Task: estimate the phonons at Γ and the response to a field (r2SCAN) result for tetragonal Cu2AlBSe4 [I-4].
Answer: εs (AMSET input) 9.5 and polar phonon effective energy ħω_eff 41 meV

Task: estimate the r2SCAN+rVV10 result for rhombohedral KGdTe2 [R-3m].
Answer: shear modulus μ 19.7 GPa, Young's modulus 48.9 GPa, ν 0.24, crystallographic density Dx 5.28 g/cc, bulk modulus of elasticity 31.2 GPa and universal elastic anisotropy (AU) 0.93

Task: estimate the HSE06 result for orthorhombic CdSi [Cmcm].
Answer: theoretical Eg 0.00 eV

Task: estimate the r2SCAN result for hexagonal DyPdTl [P-62m].
Answer: absorptive part ε2 of the interband dielectric function averaged from 800 to 2500 nm 29

Task: estimate the r2SCAN result for triclinic Bi2Cu5B4O14 [P-1].
Answer: highest phonon frequency ω_max 1414 1/cm, average phonon wavenumber 467 1/cm, Debye temperature ΘD based on the mean phonon frequency ⟨ω⟩ 896 K, maximum phonon gap 176 1/cm, zero-point energy 86.9 meV per atom and cV(298 K) 0.421 kJ/(kg K)

Task: estimate the r2SCAN result for the HfN/H-terminated diamond (001) contact.
Answer: interface energy 1.66 J m-2

Q: What does r2SCAN+rVV10 give for K3Y2PuSe6 [C2/m]?
A: The separation of the two highest valence bands in the VBM spin channel is 0.03 eV and the absolute energy difference between the majority- and minority-spin VBMs is 0.96 eV.

Q: What does r2SCAN give for tetragonal MgZrMo [P4/nmm]?
A: The average Bader volume per Mg atom is 16.9 Å³, the average Bader volume per Zr atom is 23.5 Å³ and the average Bader volume per Mo atom is 20.4 Å³.

Q: What does LDA give for beta-NiAl?
A: The density of states within about 0.4 eV of the Fermi energy is 0.422 states/eV per atom.

Q: What does RPA@r2SCAN give for hexagonal ZrGe2 [P6/mmm]?
A: The E_form is -0.06 eV/atom.

Task: estimate the r2SCAN result for CaAg4Al [Cmmm] (remark: metallic, and in good metals electrons carry most of the heat).
Answer: B/G 2.57, speed of sound (longitudinal) 4.14 km s⁻¹, transverse sound velocity 2.10 km s⁻¹, average acoustic velocity 2.35 km s⁻¹, Debye temp. 258 K and minimal lattice thermal conductivity (k_min) 0.63 W/m·K

Q: What does r2SCAN give for rhombohedral Ni2ZnGa4 [R-3m]?
A: The λ at the reflectance dip is 530 nm and the minimum reflectance of the dip is 55 %.

Task: estimate the PBEsol result for Ru2GaGe [Fm-3m] (remark: without LO-TO splitting).
Answer: highest phonon wavenumber at q = 0 (without LO–TO splitting) 222 1/cm

Task: estimate the r2SCAN result for rhombohedral ZnAlF6 [R-3].
Answer: theoretical Eg 0.00 eV

Q: What does r2SCAN+U shifted to the HSE06 gap give for tetragonal Pb2UF8 [I4/mmm]?
A: The n(E ⊥ c) at 589 nm is 1.65 and the refractive index nc at 589 nm is 1.66.

Q: What does r2SCAN give for monoclinic LaY5P6 [C2/m]?
A: The plasma frequency is 1.38 eV, the RMS Fermi velocity is 5.08 ×10⁵ m/s, the resistivity–mean free path product (ρλ) is 135 ×10⁻¹⁶ Ω m², the minimum plasma frequency is 1.37 eV, the maximum plasma energy ħω_p is 1.38 eV and the product of resistivity and electron mean free path along the most favourable axis is 135 ×10⁻¹⁶ Ω m².

Task: estimate the r2SCAN result for tetragonal Pt2AgZn3 [P4/mmm].
Answer: unscreened free-electron (Drude) plasma energy 6.98 eV, minimum unscreened plasma energy over polarizations 6.34 eV, negative of the ratio of the real to the imaginary part of the permittivity at 633 nm 0.83, percentage of solar radiation absorbed by an opaque slab 31 %, VLT (10 nm film) 37 % and hyperbolic bandwidth 0.00 eV

Task: estimate the r2SCAN result for rhombohedral BaMg2Au2Ga2 [R-3m].
Answer: DOS at EF with SOC 0.60 per eV per atom

Q: What does r2SCAN give for monoclinic YPtZn11 [C2/m]?
A: The mean Bader effective charge QB of Y is 1.66 e, the mean Bader effective charge QB of Pt is -1.30 e and the mean Bader effective charge QB of Zn is -0.03 e.

Task: estimate the MACE-MPA-0 (machine-learned potential) result for orthorhombic SrPb4Se4S [Immm].
Answer: volume 29.9 Å³ per atom

Q: What does r2SCAN+rVV10 give for monoclinic SnNb2Te4 [P21/c]?
A: The EFG Vzz (Sn) is -33.7 ×10²¹ V/m² and the ηQ(Sn) is 0.72.

Task: estimate the r2SCAN+U and HSE06 result for Cu2CoF9 [C2/m] (remark: has imaginary modes).
Answer: high-frequency dielectric constant 3.74, refractive index (RI) 1.93, birefringence 0.007, electronic zero-frequency reflectivity R(0) 0.101, high-frequency polarizability α∞ 18.0 Å³ per formula unit and wavenumber of the highest-lying longitudinal polar phonon 696 1/cm

Task: estimate the r2SCAN result for orthorhombic CoNi2 [Immm].
Answer: mean Co on-site force constant 160 N/m and mean Ni on-site force constant 165 N/m

Task: estimate the r2SCAN+U result for trigonal AcFeSbO6 [P-31c].
Answer: onset of opposite-spin states below the top of the valence band 0.94 eV and absolute difference between majority- and minority-spin CBM energies 1.50 eV